First-principles data

We ran DFT (r2SCAN) on SrB₂S₃O₁₃ (Pnma, #62) and found that its CBM effective mass is 0.58 m_0.
When BaCaFeN₂ (C2/m, #12) is calculated with DFT (r2SCAN), the root-mean-square displacement of Ba along one axis at 298 K is 0.095 Å, the root-mean-square displacement of Ca along one axis at 298 K is 0.097 Å, the root-mean-square displacement of Fe along one axis at 298 K is 0.090 Å and the root-mean-square displacement of N along one axis at 298 K is 0.102 Å.